When HfSnS2Se2 (Pm) is calculated with PBE+D3(BJ), the unit cell volume (Z = 1) is 143.6 Å³ and the volume per atom is 23.93 Å³.
We ran DFT-PBE on CoF2 (P4_2/mnm) and found that its volume of the unit cell is 72.12 Å³ and its number of atoms in the cell is 6.
When PbTi2SnS6 (P4/mmm) is calculated with DFT-PBE, the cell volume V (10 atoms) is 215.9 Å³.
When Hg2Al3GaSe4 (Cm) is calculated with PET-MAD-S 1.6 (machine-learned potential), the unit-cell volume is 555.8 Å³ and the number of formula units Z is 2.